First-principles data

At the r2SCAN+rVV10 level, CsIO2 in Amm2, orthorhombic shows a volume of the unit cell of 188.1 Å³ and a number of atoms in the cell of 8.
At the r²SCAN level, CaMgCu in P2_1/c, monoclinic shows a cell volume of 276.1 Å³ and a number of formula units Z of 4.
At the LAK level, TiRu2Si in Fm-3m shows a conventional cell volume (Z = 4) of 218.6 Å³.
At the r²SCAN level, Zr3Pd3Al2Ga in Amm2, orthorhombic shows a volume of the unit cell (Z = 2) of 317.0 Å³ and a volume per atom of 17.61 Å³.
According to r²SCAN, TaNi4Zn in F-43m, cubic has a unit-cell volume (24 atoms) of 287.9 Å³ and a volume per atom of 12.00 Å³.
At the r2SCAN+rVV10 level, Hf2ZrIrN in Cmcm, orthorhombic shows a volume of the conventional unit cell (Z = 4) of 327.6 Å³ and a volume per atom of 16.38 Å³.
At the MACE-MPA-0+D3(BJ) (machine-learned potential) level, Hg6MgS2Se5 in R3m shows a unit-cell volume (hexagonal axes) of 1181 Å³ and a number of atoms in the cell of 42.
According to r²SCAN, V5RuGe2 in P-4m2, tetragonal has a unit cell volume of 105.4 Å³, a number of formula units Z of 1 and a volume per atom of 13.17 Å³.
According to GGA-PBEsol, NbC (niobium carbide) in P-6m2, hexagonal has a conventional cell volume (2 atoms) of 22.70 Å³.
At the LDA level, SnTiSe2Te2 in P3m1, trigonal (remark: doubtful: it relaxed to a cell whose proportions differ from the given one's by over 8%) shows a volume of the unit cell (Z = 1) of 145.2 Å³.
At the PET-OMAD-S (machine-learned potential) level, La2RuP in Amm2, orthorhombic (remark: doubtful: it relaxed to a cell whose proportions differ from the given one's by over 8%) shows a cell volume V of 188.1 Å³ and a number of formula units Z of 2.
According to HSEsol, Be2CdHgSe4 in I-42m, tetragonal has a unit cell volume of 350.5 Å³ and a number of atoms in the cell of 16.
According to GGA-PBEsol, FeNiSe2 in P-3m1, trigonal has a volume of the conventional unit cell of 57.01 Å³ and a number of formula units Z of 1.
At the rVV10 level, In4Se3S in R3m, rhombohedral shows a conventional cell volume (hexagonal axes) of 714.1 Å³ and a number of formula units Z of 3.
According to PET-OMat-S (machine-learned potential), Al4N3As in Amm2 has a unit-cell volume of 212.8 Å³ and a number of atoms in the cell of 16.
According to PBEsol+SOC, Zr2InB in R-3m has a cell volume (hexagonal axes, 12 atoms) of 228.2 Å³ and a volume per atom of 19.02 Å³.
According to GGA-PBEsol, MnNi6Cu in P4/mmm, tetragonal has a volume of the conventional unit cell (Z = 1) of 85.26 Å³.
According to GGA-PBEsol, Cs3PS3 in R3m has a unit cell volume (hexagonal axes, 21 atoms) of 682.1 Å³ and a volume per atom of 32.48 Å³.
According to r²SCAN, SmPd2Al3 in P6/mmm has a unit-cell volume (6 atoms) of 106.7 Å³.
According to r²SCAN, ZrCo4Au in F-43m, cubic has a unit-cell volume of 322.6 Å³ and a number of formula units Z of 4.
According to r²SCAN, Lu2Te3 (lutetium(III) telluride) in Fddd, orthorhombic has a unit cell volume of 2665 Å³ and a number of atoms in the cell of 80.
According to r2SCAN+rVV10, CdAl4P4Se in R3m, rhombohedral has a unit cell volume (hexagonal axes, 30 atoms) of 649.5 Å³.
According to HSE, CuZnGeO4 in C222_1, orthorhombic has a cell volume V (Z = 8) of 579.0 Å³.
At the r²SCAN level, Sc6ReO12 in R-3 shows a volume of the unit cell (hexagonal axes, 57 atoms) of 644.1 Å³.
According to optB88-vdW, Zn4Se3Te in Amm2 has a unit cell volume of 410.1 Å³ and a number of atoms in the cell of 16.
According to r²SCAN, BiScS3 in R3m, rhombohedral has a cell volume V (hexagonal axes) of 367.2 Å³ and a number of formula units Z of 3.
According to GFN1-xTB (tight binding), W2SSe3 in P3m1, trigonal has a unit cell volume of 109.9 Å³ and a number of formula units Z of 1.
At the HSE level, TaRh in R-3m, rhombohedral shows a unit cell volume (hexagonal axes, 6 atoms) of 95.42 Å³.
At the r²SCAN level, SrAg2Sn2 in I4/mmm shows a unit cell volume (10 atoms) of 256.7 Å³.
According to HSE, Sr2Cu2O5 in Pbam, orthorhombic has a cell volume V (18 atoms) of 222.0 Å³.
At the CHGNet 0.3.0+D3(BJ) (machine-learned potential) level, CuInW2O8 in P2, monoclinic shows a cell volume of 143.8 Å³, a number of formula units Z of 1 and a volume per atom of 11.98 Å³.
At the r²SCAN level, Na2La2Zr3O10 in I4/mmm shows a volume of the conventional unit cell of 497.0 Å³ and a number of atoms in the cell of 34.